Computed values

Task: estimate the DFT-r2SCAN result for YTi2Ga2 in I4/mmm.
Answer: energy above hull 63 meV/atom, cohesive energy 4.35 eV/atom, states at Fermi level 0.76 per eV per atom, unenhanced Sommerfeld coefficient 9.00 mJ/(mol K²) and density 5.47 g/cm³

Q: What does DFT-r2SCAN give for Ni3PtGa3Al in R3?
A: The energy above hull is 55 meV/atom, the cohesive energy is 4.49 eV/atom, the states at Fermi level is 0.28 per eV per atom, the unenhanced Sommerfeld coefficient is 5.36 mJ/(mol K²), the density is 9.75 g/cm³ and the formation energy with spin-orbit coupling is -0.518 eV/atom.

Task: estimate the DFT-r2SCAN result for SrAu2Ge in Cmcm.
Answer: energy above hull 78 meV/atom, cohesive energy 3.68 eV/atom, states at Fermi level 0.35 per eV per atom, unenhanced Sommerfeld coefficient 3.28 mJ/(mol K²), density 10.48 g/cm³ and formation energy with spin-orbit coupling -0.556 eV/atom

Q: What does DFT-r2SCAN give for SrMg2RhZn in No. 123?
A: The energy above hull is 74 meV/atom, the cohesive energy is 2.70 eV/atom, the states at Fermi level is 0.46 per eV per atom, the unenhanced Sommerfeld coefficient is 5.45 mJ/(mol K²) and the density is 4.18 g/cm³.

Task: estimate the DFT-r2SCAN result for Sc3IrC4 in No. 71.
Answer: energy above hull 0.0 meV/atom, cohesive energy 6.83 eV/atom, states at Fermi level 0.28 per eV per atom, unenhanced Sommerfeld coefficient 5.36 mJ/(mol K²), density 6.69 g/cm³ and formation energy with spin-orbit coupling -0.622 eV/atom

Task: estimate the r2SCAN+rVV10 result for Sr2SnBiN in No. 123.
Answer: energy above hull 99 meV/atom, cohesive energy 3.66 eV/atom, states at Fermi level 0.24 per eV per atom, unenhanced Sommerfeld coefficient 2.90 mJ/(mol K²), density 6.63 g/cm³ and formation energy with spin-orbit coupling -0.711 eV/atom

Task: estimate the r2SCAN+U result for KNiRhF5 in Imma.
Answer: energy above hull 54 meV/atom, states at Fermi level 0.23 per eV per atom, unenhanced Sommerfeld coefficient 4.40 mJ/(mol K²) and density 4.42 g/cm³

Q: What does r2SCAN+rVV10 give for Sr2In2Bi2As in No. 12?
A: The energy above hull is 92 meV/atom, the cohesive energy is 3.15 eV/atom, the states at Fermi level is 0.27 per eV per atom, the unenhanced Sommerfeld coefficient is 4.48 mJ/(mol K²), the density is 6.80 g/cm³ and the formation energy with spin-orbit coupling is -0.678 eV/atom.

Task: estimate the DFT-r2SCAN result for HfTiCu2Ge4 in No. 99.
Answer: energy above hull 14 meV/atom, cohesive energy 4.67 eV/atom, states at Fermi level 0.44 per eV per atom, unenhanced Sommerfeld coefficient 8.24 mJ/(mol K²), density 8.62 g/cm³ and formation energy with spin-orbit coupling -0.373 eV/atom

Q: What does DFT-r2SCAN give for LaCo5Ga7 in Imm2?
A: The energy above hull is 63 meV/atom, the cohesive energy is 3.92 eV/atom, the states at Fermi level is 0.39 per eV per atom, the unenhanced Sommerfeld coefficient is 12.1 mJ/(mol K²) and the density is 8.05 g/cm³.

Q: What does DFT-r2SCAN give for Zr4RhGa in No. 97?
A: The energy above hull is 12 meV/atom, the cohesive energy is 5.72 eV/atom, the states at Fermi level is 0.69 per eV per atom, the unenhanced Sommerfeld coefficient is 9.78 mJ/(mol K²) and the density is 7.47 g/cm³.

Q: What does DFT-r2SCAN give for V4GeSiC2 in No. 187?
A: The energy above hull is 32 meV/atom, the cohesive energy is 5.87 eV/atom, the states at Fermi level is 0.57 per eV per atom, the unenhanced Sommerfeld coefficient is 10.80 mJ/(mol K²) and the density is 5.95 g/cm³.

Task: estimate the DFT-r2SCAN result for Sr2Ir3Al9 in No. 15.
Answer: energy above hull 9 meV/atom, cohesive energy 4.82 eV/atom, states at Fermi level 0.35 per eV per atom, unenhanced Sommerfeld coefficient 11.5 mJ/(mol K²), density 6.68 g/cm³ and formation energy with spin-orbit coupling -0.723 eV/atom

Q: What does DFT-r2SCAN give for AcPtP in No. 194?
A: The energy above hull is 0.0 meV/atom, the cohesive energy is 5.68 eV/atom, the states at Fermi level is 0.22 per eV per atom, the unenhanced Sommerfeld coefficient is 1.53 mJ/(mol K²), the density is 10.99 g/cm³ and the formation energy with spin-orbit coupling is -1.466 eV/atom.

Task: estimate the r2SCAN+rVV10 result for Cs3Tl2Br5Cl2 in No. 139.
Answer: energy above hull 50 meV/atom, cohesive energy 2.90 eV/atom, states at Fermi level 0.17 per eV per atom, unenhanced Sommerfeld coefficient 4.8 mJ/(mol K²), density 4.57 g/cm³ and formation energy with spin-orbit coupling -1.455 eV/atom

Q: What does DFT-r2SCAN give for AgAsSeS in No. 6?
A: The energy above hull is 23 meV/atom, the cohesive energy is 2.95 eV/atom, the states at Fermi level is 0.008 per eV per atom, the unenhanced Sommerfeld coefficient is 0.076 mJ/(mol K²) and the density is 5.48 g/cm³.

Task: estimate the DFT-r2SCAN result for Pd4Pt4Au in No. 139.
Answer: energy above hull 57 meV/atom, cohesive energy 4.72 eV/atom, states at Fermi level 1.39 per eV per atom, unenhanced Sommerfeld coefficient 29.43 mJ/(mol K²), density 16.85 g/cm³ and formation energy with spin-orbit coupling -0.006 eV/atom

Task: estimate the DFT-r2SCAN result for Ba6RhPtAu2 in No. 146.
Answer: energy above hull 46 meV/atom, cohesive energy 3.57 eV/atom, states at Fermi level 0.69 per eV per atom, unenhanced Sommerfeld coefficient 16.3 mJ/(mol K²), density 6.19 g/cm³ and formation energy with spin-orbit coupling -0.532 eV/atom

Task: estimate the DFT-r2SCAN result for MgRuPtAl in No. 216.
Answer: energy above hull 75 meV/atom, cohesive energy 5.07 eV/atom, states at Fermi level 0.29 per eV per atom, unenhanced Sommerfeld coefficient 2.76 mJ/(mol K²), density 10.23 g/cm³ and formation energy with spin-orbit coupling -0.734 eV/atom

Q: What does DFT-r2SCAN give for V12Fe3Co in No. 47?
A: The energy above hull is 10 meV/atom, the cohesive energy is 4.77 eV/atom, the states at Fermi level is 0.72 per eV per atom, the unenhanced Sommerfeld coefficient is 27.0 mJ/(mol K²) and the density is 7.00 g/cm³.

Task: estimate the DFT-r2SCAN result for Nd2AuP2O in No. 12 (remark: 4f levels left out).
Answer: energy above hull 0.0 meV/atom, states at Fermi level 0.07 per eV per atom, unenhanced Sommerfeld coefficient 0.90 mJ/(mol K²), density 7.72 g/cm³ and formation energy with spin-orbit coupling -1.857 eV/atom

Q: What does DFT-r2SCAN give for Sc3Pt7Si4 in C2/m?
A: The energy above hull is 27 meV/atom, the cohesive energy is 6.16 eV/atom, the states at Fermi level is 0.41 per eV per atom, the unenhanced Sommerfeld coefficient is 13.3 mJ/(mol K²), the density is 12.04 g/cm³ and the formation energy with spin-orbit coupling is -1.103 eV/atom.

Q: What does DFT-r2SCAN give for BaGa2Al2 in No. 139?
A: The energy above hull is 0.0 meV/atom, the cohesive energy is 3.42 eV/atom, the states at Fermi level is 0.25 per eV per atom, the unenhanced Sommerfeld coefficient is 2.95 mJ/(mol K²) and the density is 4.89 g/cm³.

Task: estimate the r2SCAN+rVV10 result for Rb3ThPu2Se6 in C2/m.
Answer: energy above hull 0.0 meV/atom, cohesive energy 4.55 eV/atom, states at Fermi level 0.74 per eV per atom, unenhanced Sommerfeld coefficient 21.0 mJ/(mol K²), density 6.22 g/cm³ and formation energy with spin-orbit coupling -1.817 eV/atom